Computed values

PET-OMat-S (machine-learned potential) gives Sr3Ru2S7 (space group C2/m) a volume of the conventional unit cell of 526.2 Å³ and a number of formula units Z of 2.
SevenNet-0 (machine-learned potential) predicts that HfTiO4 (space group Pc) has a cell volume (12 atoms) of 141.7 Å³.
PW91 predicts that ZnMn (space group Pm-3m) (remark: not the ground state) has a cell volume of 26.63 Å³, a number of formula units Z of 1 and a volume per atom of 13.32 Å³.
MACE-MPA-0+D3(BJ) (machine-learned potential) predicts that Zn4SSe3 (space group R3m) has a cell volume V (hexagonal axes) of 527.4 Å³ and a number of formula units Z of 3.
PET-OMAD-S (machine-learned potential) predicts that Pt3Cu4Al (space group R3m) has a unit-cell volume (hexagonal axes, 24 atoms) of 320.1 Å³ and a volume per atom of 13.34 Å³.
vdW-DF3-opt1 predicts that AuCoS2 (space group P2/c) has a unit cell volume of 130.0 Å³ and a number of formula units Z of 2.
DFT (r2SCAN) gives Au2IrMg3 (space group P4/mmm) a cell volume V (6 atoms) of 99.08 Å³.
r²SCAN+rVV10 gives GaZrP (space group P4/nmm) a cell volume (Z = 2) of 105.4 Å³.
SevenNet-l3i5 (machine-learned potential) predicts that AuFeAs4 (space group P2/m) (remark: doubtful: it relaxed to a cell whose proportions differ from the given one's by over 8%) has a unit cell volume (Z = 1) of 110.9 Å³.
PET-OMat-S (machine-learned potential) predicts that TaTiGe (space group I4/mmm) has a volume of the unit cell (12 atoms) of 207.2 Å³.
DFT (PBEsol) predicts that AlZnAgTi (space group Pmmm) has a unit cell volume (Z = 1) of 61.89 Å³.
PET-OMAD-S (machine-learned potential) predicts that Mg3SiGe (space group Pmc2_1) has a volume of the unit cell (Z = 2) of 193.5 Å³.
DFT (r2SCAN) gives PuK3Rb2O6 (space group C2/m) a cell volume V of 459.1 Å³ and a number of formula units Z of 2.
SevenNet-l3i5 (machine-learned potential) predicts that Ge2STe (space group Pmc21) (remark: doubtful: it relaxed to a cell whose proportions differ from the given one's by over 8%) has a unit cell volume of 219.6 Å³ and a number of formula units Z of 2.
DFT (r2SCAN) gives K2UTiS6 (space group Cm) a cell volume V (Z = 2) of 486.2 Å³.
PET-OMat-S (machine-learned potential) gives YInGaScN4 (space group Pm) a cell volume (8 atoms) of 120.9 Å³.